Calculated properties

Q: What does DFT (r2SCAN) give for Ag2CaLi2As2 [R-3m]?
A: The volume of the unit cell (hexagonal axes) is 394.8 Å³ and the number of atoms in the cell is 21.

Task: estimate the DFT (LDA) result for ZrMoS3Te [P3m1].
Answer: volume of the unit cell 122.3 Å³, number of atoms in the cell 6 and volume per atom 20.39 Å³

Task: estimate the DFT (PBEsol) result for AlSc5N6 [P4/mmm].
Answer: volume of the unit cell (Z = 1) 129.5 Å³

Q: What does DFT (PBEsol) give for SnGe2O6 [C222]?
A: The volume of the unit cell (18 atoms) is 329.6 Å³.

Task: estimate the PET-OMat-S+D3(BJ) (machine-learned potential) result for GaAuSe2 [Ibam].
Answer: volume of the unit cell (Z = 4) 354.7 Å³

Q: What does MACE-MPA-0 (machine-learned potential) give for InNaTe2 [I4/mcm]?
A: The volume of the unit cell is 518.6 Å³ and the number of formula units Z is 4.

Task: estimate the DFT (PBEsol) result for CrLiCs2H6 [P-3m1].
Answer: volume of the unit cell (10 atoms) 162.8 Å³

Task: estimate the r²SCAN+rVV10 result for In2AgCsCl8 [R-3].
Answer: volume of the unit cell (hexagonal axes, Z = 3) 1030 Å³

Task: estimate the DFT (r2SCAN) result for AgLaOS [P4/nmm].
Answer: volume of the unit cell (8 atoms) 150.6 Å³

Q: What does r²SCAN+rVV10 give for Na2Zn3(SeO3)4·2H2O [C2/c]?
A: The volume of the unit cell (Z = 4) is 1363 Å³.

Task: estimate the DFT (r2SCAN) result for Nb2Rh3In2 [R-3m].
Answer: volume of the unit cell (hexagonal axes) 378.8 Å³ and number of formula units Z 3

Q: What does r²SCAN+SOC give for In2Hf [P4/mmm]?
A: The volume of the unit cell (Z = 1) is 70.29 Å³ and the volume per atom is 23.43 Å³.